First-principles data

r2SCAN meta-GGA run on tetragonal PdRu4Hf5 (space group P4/mmm) finished: ε_2^inter(3 eV) = 14, ε_2^inter(5 eV) = 13
r2SCAN meta-GGA run on cubic Ni6Ca5Ge6 (space group Im-3m) finished: ε_2^inter(0.5 eV) = 49, ε_2^inter(0.75 eV) = 21, ε_2^inter(1 eV) = 21, ε_2^inter(1.25 eV) = 13, ε_2^inter(1.5 eV) = 12, ε_2^inter(2 eV) = 19
r2SCAN meta-GGA run on rhombohedral Al7Zn2Y3 (space group R-3m) finished: ε_2^inter(3 eV) = 18, ε_2^inter(5 eV) = 6.7
r2SCAN meta-GGA run on monoclinic AlSc2Ge (space group P2_1/m) finished: ε_2^inter(3 eV) = 12, ε_2^inter(5 eV) = 12
r2SCAN meta-GGA run on cubic CoCaP (space group P2_13) finished: ε_2^inter(3 eV) = 5.3, ε_2^inter(5 eV) = 6.0
r2SCAN meta-GGA run on Y2SnGe2 (space group Cmmm) finished: ε_2^inter(3 eV) = 16, ε_2^inter(5 eV) = 7.6
r2SCAN meta-GGA run on hexagonal In3Au2AgY3 (space group P-62m) finished: ε_2^inter(3 eV) = 18, ε_2^inter(5 eV) = 5.4
r2SCAN meta-GGA run on Ta8Nb (space group I4/mmm) finished: ε_2^inter(3 eV) = 15, ε_2^inter(5 eV) = 16